DFT results

Crystal  Symmetry  Functional  Result
RbY2CuS4  Cmcm, orthorhombic  r²SCAN+rVV10  volume of the unit cell 737.6 Å³; number of atoms in the cell 32; volume per atom 23.05 Å³
Ba2MgSb2  P-3m1, trigonal  vdW-DF-cx  volume of the unit cell (5 atoms) 193.9 Å³